r²SCAN predicts that monoclinic Ca3C3S (Cm) has an atomic volume of 17.5 Å3/atom.
r²SCAN gives tetragonal LaZr2Pd2 (I4/mmm) an atomic volume of 23.7 Å3/atom.
r²SCAN predicts that chromium aluminum carbide MAX phase (P63/mmc) has an atomic volume of 11.3 Å3/atom.
GGA-PBEsol gives trigonal ordered Li3Sb0.5As0.5 (P-3m1) (2/2 superlattice) an atomic volume of 17.5 Å3/atom.